DFT results

Task: estimate the DFT-HSE06 result for LaBi7Fe6(BO3)14 (space group #148).
Answer: unit-cell volume (hexagonal axes, Z = 3) 2337 Å³

Q: What does PET-OMat-S (machine-learned potential) give for Mg3HfTi2Zr3Pd3 (space group #35)?
A: The unit-cell volume is 465.4 Å³ and the number of formula units Z is 2.

Task: estimate the DFT-PBE result for HoAsS (space group Pnma).
Answer: unit-cell volume (Z = 4) 247.7 Å³ and volume per atom 20.64 Å³

Task: estimate the revPBE+D3 result for hcp technetium.
Answer: unit-cell volume 27.84 Å³ and number of atoms in the cell 2

Task: estimate the rev-vdW-DF2 result for AlVSe4 (space group #10).
Answer: unit-cell volume 128.0 Å³, number of formula units Z 1 and volume per atom 21.34 Å³

Q: What does DFT-PBE give for Mg3Sn (space group #221)?
A: The unit-cell volume is 91.23 Å³ and the number of atoms in the cell is 4.

Q: What does r2SCAN+rVV10 give for C10H9NO3 (space group P-1)?
A: The unit-cell volume (Z = 2) is 416.8 Å³ and the volume per atom is 9.060 Å³.

Task: estimate the PET-OMAD-S (machine-learned potential) result for Cd2Zn6S7Se (space group #156).
Answer: unit-cell volume 334.6 Å³ and number of formula units Z 1